ordered CrGaSe0.5S2.5 (Cm) (magnetic ordering: ferromagnetic) was studied in HSE06 hybrid DFT, where its net moment equals 0.60 μB/atom.